{"compound": "KSmF4", "space_group": "Pnma", "method": "r²SCAN", "max. phonon frequency [cm⁻¹]": 437, "highest zone-center longitudinal optical phonon frequency [cm⁻¹]": 436, "average phonon frequency ⟨ω⟩ [cm⁻¹]": 234, "Debye temperature from the mean phonon frequency [K]": 449, "largest phonon band gap [cm⁻¹]": 0, "zero-point energy [meV atom⁻¹]": 43.6}